ZrRuGa2 [P21/m] was studied in r2SCAN, where its magnitude of CQ(Ru) equals 56.4 MHz, its highest zero-field quadrupole resonance frequency of the Ru nuclei equals 15.8 MHz, its EFG tensor eigenvalue Vzz for Ga equals 5.38 ×10²¹ V/m², its EFG asymmetry parameter η at the Ga site equals 0.85, its magnitude of CQ(Ga) equals 22.3 MHz and its highest zero-field quadrupole resonance frequency of the Ga nuclei equals 12.4 MHz.
Ca5Mg4Zn [P4/mmm] was studied in r2SCAN, where its EFG tensor eigenvalue Vzz for Zn equals -0.19 ×10²¹ V/m², its EFG asymmetry parameter η at the Zn site equals 0.00, its magnitude of CQ(Zn) equals 0.562 MHz and its highest zero-field quadrupole resonance frequency of the Zn nuclei equals 0.168 MHz.
GdTmAg2Te4 [Cmm2] was studied in r²SCAN+rVV10 shifted to the HSE06 gap (remark: 4f levels left out), where its calculated optical absorption onset relative to Eg equals 0.48 eV, its direct absorption edge (α = 10 μm⁻¹) equals 2.34 eV, its α at 589 nm (direct transitions only) equals 3.8 per μm and its photovoltaic efficiency limit of a 0.5 μm film from direct optical transitions equals 19.5 %.
Fe3Co4Si [I4/mmm] was studied in r2SCAN, where its bulk modulus B equals 209 GPa.
Electrons in PtSe2 (platinum diselenide) [R-3m] was studied in r²SCAN with spin–orbit coupling (remark: The undoped crystal's own electrons and holes change the coefficient by 10 μV/K or more up to 10¹⁹ per cm³ at 600 K and up to 10²⁰ at 900 K, and the second set's often at heavier doping and lower temperature too. Those values hang on the gap, and on giving electrons and holes the same relaxation time. r2SCAN usually makes a gap too narrow. HSE06 gives these bands a gap of 0.76 eV), where its thermopower S with 1e+18 carriers/cm³ at 300 K equals -570 μV/K, its thermopower S with 1e+19 carriers/cm³ at 300 K equals -373 μV/K, its thermopower S with 1e+20 carriers/cm³ at 300 K equals -190 μV/K and its thermopower S with 1e+21 carriers/cm³ at 300 K equals -62 μV/K.
AuCuF6 [R-3] was studied in PBEsol, where its lowest ω_opt(Γ) (< 0 if imaginary) equals 71.39 cm-1.
Within r²SCAN+U+rVV10, K4Ti4OI12 [Cm] is found to have an average Bader volume of K of 23.7 Å^3, an average Bader volume of Ti of 11.5 Å^3, an average Bader volume of O of 14.0 Å^3 and an average Bader volume of I of 49.3 Å^3.
SrInAlF6 [P312] was studied in r²SCAN shifted to the HSE06 gap, where its n(0) equals 1.54, its high-frequency dielectric constant equals 2.38, its RI at 589 nm equals 1.57, its double refraction at long wavelengths equals 0.020, its birefringence Δn at 589 nm equals 0.023 and its Abbe's number equals 27.